Compound & Symmetry & Method & Result \\
\hline
PdAu₂AgIn₂ & No. 160 & DFT (r2SCAN) & unit cell volume (hexagonal axes, 18 atoms) 383.0 Å³ \\
Li₆AsPS₂Se₆ & No. 8 & DFT (PBEsol) & unit cell volume (32 atoms) 704.1 Å³ \\
Cs₂Rb₆Sb₂O₉ & No. 12 & DFT (r2SCAN) & cell volume V (Z = 2) 920.4 Å³; volume per atom 24.22 Å³ \\
FrK₃F₄ & No. 65 & PET-MAD-S 1.6 (machine-learned potential) & unit cell volume 355.4 Å³; number of atoms in the cell 16 \\
D022 NbPd3 & I4/mmm & PET-OMAD-S (machine-learned potential) & conventional cell volume 119.8 Å³; number of formula units Z 2 \\
Hf₄InGa & No. 12 & r2SCAN+SOC & cell volume V 248.0 Å³; number of formula units Z 2 \\
Zn3PCl3 & Pm & DFT (PBEsol) & cell volume 166.2 Å³; number of formula units Z 1; volume per atom 23.75 Å³ \\
CdHfPd₂ & No. 225 & SCAN & volume of the unit cell 272.2 Å³; number of formula units Z 4; volume per atom 17.01 Å³ \\